We ran DD-RSH-CAM with spin-orbit coupling on CdAl4O7 [C2/c] and found that its calculated electronic band gap is 7.21 eV. When BaHI(001) [P4/nmm] on a ScAlO3(100) [Pnma] substrate is calculated with r²SCAN+rVV10, the interfacial work of separation is 0.719 J/m2, the shortest distance across the interface is 2.81 angstrom and the interfacial dipole is 0.495 eV. We ran r²SCAN+rVV10 on Bi4Mg3Ba2 [Cmce] and found that its Drude plasma frequency is 2.87 eV, its √⟨v_F²⟩ is 6.30 ×10⁵ m/s, its λ × ρ0 is 46.5 ×10⁻¹⁶ Ω m², its minimum plasma energy ħω_p is 0.87 eV, its maximum Drude plasma frequency is 4.70 eV and its ρλ product along the best axis is 19.4 ×10⁻¹⁶ Ω m². When Cu2CdGeSe3Te [Cm] (-1% uniaxial strain along [010]) is calculated with r²SCAN, the a is 8.327 angstrom, the unit-cell parameter b is 8.214 angstrom, the c is 7.007 angstrom, the mass per unit volume is 5.772 g/cc, the average nearest-neighbour interatomic distance is 2.461 angstrom and the minimum first-shell distance around Se is 2.407 angstrom.